DFT results

Compound; Space group; Functional; Unit cell volume (hexagonal axes, Z = 3) [Å³]
As3Sn4; R-3m; optB88-vdW; 581.5